[DD-RSH-CAM] Cd2P6O17 (space group #14), S substitutional on O (S_O), at (0.45, 0.64, 0.58) on a 4e lattice site (remark: By its imaginary polar vibration the perfect crystal would distort at 0 K, and these numbers are for the undistorted form): (2+/0) defect level above the top of the valence band = 3.23 eV, (2+/0) defect level below the bottom of the conduction band = 6.33 eV
[r2SCAN] gamma-CuBe: unscreened intraband plasma energy = 9.73 eV, lowest plasmon energy = 3.24 eV, width of the transparent region above the plasmon frequency = 0.00 eV, plasmonic quality factor −ε_1/ε_2 at 633 nm = 12, opaque-surface solar absorptance α_sol = 9 %, T_vis of a 10 nm film = 58 %
[r2SCAN+rVV10] SnS (stannous sulfide) (space group #36), free-standing 2D crystal, 5-layer slab: cleaving energy = 0.5 J/m²
[HSE06] Pd3Ni (space group I4/mmm), (100) surface, 3.8 Å film (remark: doubtful: the cells may be in different spin or electronic states, so their differences needn't come from the stated change): density of electronic states g(E) within roughly 0.2 eV on either side of the Fermi level = 0.269 states/eV per atom, spin polarization near the Fermi level = 2.98 %, highest spin magnetic moment among all atomic sites = 1.611 μB
[r2SCAN+rVV10] ordered In0.75Al0.25Sb (space group #215): n(Sb 5p) per atom summed over filled states = 3.5, antimony 5p band centre (filled states only, valence band top at zero) = -2.53 eV
[r2SCAN+rVV10] KSb2Cl7 (space group #2): energy above the convex hull = 2 meV per atom, energy of cohesion = 2.92 eV atom⁻¹, theoretical density = 3.06 g cm⁻³, ΔH_f (incl. SOC) = -1.345 eV atom⁻¹
[r2SCAN] AgAl5S8 (space group #81): theoretical band-gap energy = 2.2 eV
[r2SCAN+U shifted to the HSE06 gap] MgMn2V2O8 (space group #38): energy at which direct absorption first reaches 1 per micrometre = 3.50 eV, theoretical onset–gap separation (E_onset − E_gap) = 0.12 eV, energy at which direct absorption first reaches 10 per micrometre = 3.58 eV, optical absorption coefficient for vertical transitions at a wavelength of 589 nm = 0.00 per μm, ideal PCE at 0.5 μm absorber thickness (direct transitions only) = 1.2 %